Simulation summary

Formula; Space group; Method; Result
Cs3NdAs2O6; P-3m1; r²SCAN; "d_NN(As–O) 1.77 Å; d_NN(Nd–O) 2.39 Å; d_NN(Cs–O) 3.10 Å"
Li2Ba2UO6; R-3m; r²SCAN; "Ba NQCC (absolute value) 31.8 MHz; highest Ba NQR frequency 15.9 MHz; V_zz(U) -46.0 ×10²¹ V/m²; EFG asymmetry parameter η at the U site 0.00; V_zz(O) -0.90 ×10²¹ V/m²; EFG asymmetry parameter η at the O site 0.49"